Simulation summary

N4 Ta1 Ti4 [#87], helium interstitial defect (He_i) / r2SCAN / change of the cell's net moment with one He atom added: 0.00 μB
Hf10Ge7 [P-31m], interstitial He / r2SCAN / change of the cell's net moment with one He atom added: 0.00 μB